Simulation summary

Rb3Li2GaMo4O16 (I-42d) by r2SCAN+U -> density 3.91 g/cm³, energy above competing phases 7 meV/atom
Sn4Ge2S3Te3 (P2/m, No. 10), at 3 GPa by r²SCAN -> volume 26 Å³ per atom
Na2InGaS4 (I-42m) by PET-MAD-S 1.6 (machine-learned potential) -> lowest optical phonon at the zone centre (negative if imaginary) 72.93 cm⁻¹
YBaCuFeO5 (P4mm), +2% uniaxial strain along [001] by r²SCAN (remark: not the ground state) -> lattice constant a 3.854 Å, lattice constant c 7.906 Å, density 6.020 g/cm³, mean distance to the nearest neighbour 2.067 Å, shortest distance from O to its first shell of neighbours 1.836 Å, longest distance from O to its first shell of neighbours 2.001 Å; vs experimental value: unstrained YBaCuFeO5 (P4mm): a = 3.867, c = 7.656 Å
LuCu4In (F-43m) by BEEF-vdW -> lowest optical phonon at the zone centre (negative if imaginary) 101.0 cm⁻¹
Zn3V2O8 (Cmce) by r²SCAN -> Fröhlich coupling α of the electrons 4.49, binding of the electrons' large polaron 298.3 meV, Fröhlich coupling α of the holes 2.89, binding of the holes' large polaron 187.0 meV, mean energy of the longitudinal polar phonons 62 meV
RbNp(SO4)2 (P21/c, No. 14) by HSE06 -> calculated least direct gap 4.08 eV
PdCu5Au6 (Immm, No. 71) by r²SCAN -> calculated band gap 0.0 eV